Computed values

compound, space group, case, functional, surface energy of the lowest termination of the easiest face [J/m²], work function of the lowest termination of the easiest face [eV], share of Pt in the easiest face as seen from above [%]
Ho2PtGe6, Cmce, element: Pt, r2SCAN, 0.90, 4.41, 0.00